DFT results

| crystal | space group | system | theory | remark | result |
|---|---|---|---|---|---|
| NbAl | Cmmm | - | DFT (LDA) | - | mean atomic volume 16 Å3/atom |
| SrCuScSe2S | Cmcm | Sr vacancy | hybrid DFT (HSE06) | further charges may be stable | (-1/-2) thermodynamic transition level above the valence band edge 0.09 eV; (-1/-2) thermodynamic transition level below the conduction band edge 1.52 eV |
| I4/mcm Zr2Si(211) on I4/mmm Y2BiO2(103), fit 2 | - | - | r2SCAN+rVV10 | - | work of separation per unit area 2.01 J/m^2; minimum distance across the interface d_min 2.11 Å; work function of Zr2Si minus that of Y2BiO2 0.478 eV |
| lanthanum oxyselenide (01-11) [P-3m1] covered by niobium iron antimonide (110) [F-43m] | - | - | r2SCAN+rVV10 with HSE06 band edges | - | band offset VBM(NbFeSb) − VBM(La2O2Se) 1.19 eV; band offset CBM(NbFeSb) − CBM(La2O2Se) -0.811 eV |
| CaPdCu4 | F-43m | - | DFT (r2SCAN) | - | average atomic basin volume of calcium from Bader analysis 11.7 Å^3; average atomic basin volume of palladium from Bader analysis 20.1 Å^3; average atomic basin volume of copper from Bader analysis 13.6 Å^3 |
| La3Mg7Pt4 | C2/m | - | DFT (r2SCAN) | - | interband ε2 at 3 eV 8.4; interband ε2 at 5 eV 4.9 |
| YPd2Al | P6_3/mmc | under +2.25% shear between [11-20] and [1-100] | WC | - | density of states within about 0.2 eV of the Fermi energy 0.567 states/eV per atom |
| NaLaTe2O6 | C2/c | - | DFT (r2SCAN) | - | Te 5p electron count per atom (filled states) 1.9; Te 5p-band center vs. VBM (occupied states) -4.65 eV; O 2p electron count per atom (filled states) 5.0; O 2p-band center vs. VBM (occupied states) -3.00 eV |